Calculated properties

At the HSE06 level, Eu4SeTe3 (R-3m, rhombohedral) shows a largest spin moment on one atom of 6.960 μB.

At the HSE06+D3(BJ) level, NaOsOCl4 (C2/m) (remark: doubtful) shows a largest spin moment on one atom of 0.699 μB.